## Ti3W [Fm-3m, #225]
DFT (r2SCAN) results
vibrational free energy (50 K): 28 meV/atom
vibrational free energy (100 K): 23 meV/atom
vibrational free energy (200 K): 1 meV/atom
vibrational free energy (298 K): -31 meV/atom
vibrational free energy (600 K): -174 meV/atom
vibrational free energy (1000 K): -423 meV/atom

## TiAl2 [Cmmm, #65]
DFT (r2SCAN) results
vibrational free energy (50 K): 49 meV/atom
vibrational free energy (100 K): 48 meV/atom
vibrational free energy (200 K): 39 meV/atom
vibrational free energy (298 K): 21 meV/atom
vibrational free energy (600 K): -75 meV/atom
vibrational free energy (1000 K): -259 meV/atom

## X1-erbium monosilicate
DFT (r2SCAN) results
vibrational free energy (50 K): 75 meV/atom
vibrational free energy (100 K): 74 meV/atom
vibrational free energy (200 K): 65 meV/atom
vibrational free energy (298 K): 48 meV/atom
vibrational free energy (600 K): -35 meV/atom
vibrational free energy (1000 K): -200 meV/atom

## Y6RhO12 [R-3]
DFT (r2SCAN) results
vibrational free energy (50 K): 61 meV/atom
vibrational free energy (100 K): 59 meV/atom
vibrational free energy (200 K): 50 meV/atom
vibrational free energy (298 K): 33 meV/atom
vibrational free energy (600 K): -56 meV/atom
vibrational free energy (1000 K): -230 meV/atom